Calculated properties

* Hf₂TiCrN₄ (space group Imma, #74), Imma chemical order, 62% hetero-pairs: PBEsol+DMFT electronic heat capacity coefficient γ 26.096 mJ/(mol K²)
* Pa3Be2Si4 (space group C2/m): r2SCAN meta-GGA energy above hull 0.0 meV/atom, cohesive energy 5.57 eV/atom, states at Fermi level 0.80 per eV per atom, unenhanced Sommerfeld coefficient 16.92 mJ/(mol K²), density 8.65 g/cm³, formation energy with spin-orbit coupling -0.552 eV/atom